CsHgFe₂Cl₈ (#5) | r²SCAN+U+rVV10 | absolute local spin moment on Fe including SOC: 3.71 Bohr magnetons | total m_s (with SOC): 8.99 μB per formula unit
K5Np2F12 (P-1) | r²SCAN+U | absolute local spin moment on Np including SOC: 2.86 Bohr magnetons | total m_s (with SOC): 6.74 μB per formula unit
Rb₂Pd₃US₆ (#69) | r2SCAN | absolute local spin moment on U including SOC: 1.67 Bohr magnetons | total m_s (with SOC): 1.89 μB per formula unit
Cs₃SnCl₆ (#14) | r²SCAN+rVV10 | absolute local spin moment on Sn including SOC: 0.26 Bohr magnetons
NaCoPuCl6 (P-31c) | r²SCAN+U | absolute local spin moment on Co including SOC: 2.68 Bohr magnetons | absolute local spin moment on Pu including SOC: 4.56 Bohr magnetons
SrScTiPt₂ (#119) | r2SCAN | absolute local spin moment on Ti including SOC: 0.37 Bohr magnetons
Gd₆AmO₁₂ (#148) | r2SCAN | absolute local spin moment on Gd including SOC: 6.80 Bohr magnetons | absolute local spin moment on Am including SOC: 3.08 Bohr magnetons
Sr₂PtScO₆ (#225) | r2SCAN | absolute local spin moment on Pt including SOC: 0.06 Bohr magnetons | total m_s (with SOC): 0.16 μB per formula unit
CrPa(PO₄)₂ (#12) | r²SCAN+U | absolute local spin moment on Cr including SOC: 3.17 Bohr magnetons | absolute local spin moment on Pa including SOC: 0.75 Bohr magnetons | total m_s (with SOC): 4.92 μB per formula unit
TlNiO3 (Pnma) | r2SCAN | absolute local spin moment on Ni including SOC: 0.97 Bohr magnetons | total m_s (with SOC): 1.00 μB per formula unit
ordered Sr₂CuW₀.₂Mo₀.₈O₆ (#12) | r²SCAN+U | absolute local spin moment on Cu including SOC: 0.72 Bohr magnetons
Hg₂CdF₈ (#2) | r²SCAN+rVV10 | absolute local spin moment on Hg including SOC: 0.31 Bohr magnetons | absolute local spin moment on F including SOC: 0.14 Bohr magnetons